First-principles data

Compound  Symmetry  Functional  Result  experiment
Ba₂Ni(PO₄)₂  No. 14  r2SCAN+U shifted to the HSE06 gap  n (E ∥ b, λ = 589 nm) 1.69; n (λ = 589 nm, E at 52° to a) 1.70; refractive index at 589 nm at 35° to the c axis 1.71  -
C₁₄H₁₆N₂O₆Zn  No. 2  r2SCAN+rVV10 shifted to the HSE06 gap  n (λ = 589 nm, E at 49° to a) 1.48; refractive index at 589 nm at 16° to the c axis 1.81; n (λ = 589 nm, E at 41° to a) 1.88  -
lepidocrocite (FeO(OH))  No. 36  r2SCAN+U+rVV10 shifted to the HSE06 gap  index of refraction for a-polarized light (589 nm) 2.07; n (E ∥ b, λ = 589 nm) 1.99; refractive index nc at 589 nm 2.33  refractive index 2.51 (lepidocrocite, γ, at 589 nm, greatest principal value), refractive index 1.94 (lepidocrocite, γ, at 589 nm, least principal value)
Na₂TiV₂O₆  No. 12  r2SCAN+U shifted to the HSE06 gap  principal refractive index at 589 nm (axis nearly normal to the ab plane) 1.86; n (λ = 589 nm, E at 7° to a) 2.16; n (E ∥ b, λ = 589 nm) 2.36  -
BaCuAs  No. 109  r2SCAN+rVV10 shifted to the HSE06 gap  refractive index perpendicular to the c axis at 589 nm 4.07; refractive index nc at 589 nm 4.60  -
SrCaSn(PO₄)₂  No. 11  r2SCAN shifted to the HSE06 gap  refractive index at 589 nm at 53° to the c axis 1.75; n (λ = 589 nm, E at 37° to a) 1.77; n (E ∥ b, λ = 589 nm) 1.77  -
Rb3TeF8  I-42m  r2SCAN shifted to the HSE06 gap  refractive index perpendicular to the c axis at 589 nm 1.40; refractive index nc at 589 nm 1.27  -
CuScOS  No. 17  r2SCAN shifted to the HSE06 gap  index of refraction for a-polarized light (589 nm) 2.43; n (E ∥ b, λ = 589 nm) 2.48; refractive index nc at 589 nm 2.42  -
BiCuF₆  No. 12  r2SCAN+rVV10 shifted to the HSE06 gap  n (E ∥ b, λ = 589 nm) 1.90; refractive index at 589 nm at 49° to the c axis 2.05; n (λ = 589 nm, E at 39° to a) 2.35  -
orthorhombic BaCl2  Pnma  r2SCAN+rVV10 shifted to the HSE06 gap  index of refraction for a-polarized light (589 nm) 1.80; n (E ∥ b, λ = 589 nm) 1.80; refractive index nc at 589 nm 1.81  refractive index 1.736 (α)
Zn₂MnSbO₆  No. 11  r2SCAN+U shifted to the HSE06 gap  refractive index at 589 nm at 17° to the c axis 2.08; n (E ∥ b, λ = 589 nm) 2.25; n (λ = 589 nm, E at 21° to a) 2.27  -
C4H4Br4O4Pb3  Pbcn  r2SCAN shifted to the HSE06 gap + SOC  index of refraction for a-polarized light (589 nm) 2.26; n (E ∥ b, λ = 589 nm) 2.26; refractive index nc at 589 nm 2.29  -
Bi₂AlS₄I  No. 12  r2SCAN shifted to the HSE06 gap + SOC  refractive index at 589 nm at 26° to the c axis 3.33; n (E ∥ b, λ = 589 nm) 3.63; n (λ = 589 nm, E at 53° to a) 4.00  -
CsCuHgS₂  No. 13  r2SCAN+rVV10 shifted to the HSE06 gap  n (λ = 589 nm, E at 50° to a) 2.34; n (E ∥ b, λ = 589 nm) 2.51; refractive index at 589 nm at 24° to the c axis 2.57  -
CuCoCrO₄  No. 91  r2SCAN+U shifted to the HSE06 gap  refractive index perpendicular to the c axis at 589 nm 2.97; refractive index nc at 589 nm 3.05  -
KCoAsO4  R-3  r2SCAN+U shifted to the HSE06 gap  refractive index perpendicular to the c axis at 589 nm 1.74; refractive index nc at 589 nm 1.72  -